Calculated properties

sodium antimony disulfide (NaSbS2) (space group #5)
functional: r2SCAN+rVV10
unit cell volume: 375.0 Å³
number of atoms in the cell: 16
volume per atom: 23.44 Å³

CrBO4 (space group #82)
functional: DFT (r2SCAN)
unit cell volume (12 atoms): 148.2 Å³

TiBiMn2O6 (space group R3)
functional: SevenNet-0 (machine-learned potential)
unit cell volume (hexagonal axes, 30 atoms): 369.1 Å³

SrPtCuAs2 (space group #129)
functional: PET-MAD-S 1.6 (machine-learned potential)
unit cell volume (Z = 2): 196.2 Å³
volume per atom: 19.62 Å³

Zr4PdHg (space group P4/mmm)
functional: optB88-vdW
unit cell volume: 127.5 Å³
number of formula units Z: 1
volume per atom: 21.25 Å³

LiYAl6 (space group Fm-3m)
functional: DFT (r2SCAN)
unit cell volume (32 atoms): 574.7 Å³

TiHf2 (space group #65)
functional: PET-OMat-S (machine-learned potential)
unit cell volume (12 atoms): 247.3 Å³

MgRhSb (space group #216)
functional: mBEEF
unit cell volume (Z = 4): 233.7 Å³
volume per atom: 19.48 Å³

ordered Cd0.8Hg0.2S0.4Se0.6 (space group #160)
functional: hybrid DFT (HSE06)
unit cell volume (hexagonal axes, 30 atoms): 829.4 Å³

MoB6O12 (space group #148)
functional: DFT (r2SCAN)
unit cell volume (hexagonal axes, Z = 3): 601.9 Å³

Bi2Se3 (space group P21/m)
functional: HSE06+D3
unit cell volume: 272.0 Å³
number of formula units Z: 2

Mg2Zn3Al2 (space group #12)
functional: r2SCAN+D4
unit cell volume (Z = 2): 231.8 Å³

Hf3Ti2SiC6 (space group #157)
functional: PET-OMAD-S (machine-learned potential)
unit cell volume: 157.1 Å³
number of formula units Z: 1
volume per atom: 13.09 Å³

Ba (space group Cmcm)
functional: DFT (r2SCAN)
unit cell volume (4 atoms): 258.0 Å³

magnesium orthogermanate (Mg2GeO4) (space group #74)
functional: rigid-ion Morse (force field)
unit cell volume: 590.9 Å³
number of formula units Z: 8
volume per atom: 10.55 Å³

MgYLuO4 (space group #107)
functional: SevenNet-0 (machine-learned potential)
unit cell volume (14 atoms): 168.2 Å³